Computed values

formula, space group, system, functional, remark, formation energy for E_F in the middle of the band gap [eV]
silicon(IV) oxide (SiO2), #122, "Li interstitial defect, defect formation energy minimized over growth conditions", r2SCAN with HSE06 band edges, further charges may be stable, -0.09
Hf2RuPdBi2, #122, "Ru vacancy defect, defect formation energy minimized over growth conditions", r2SCAN with HSE06 band edges, -, 0.82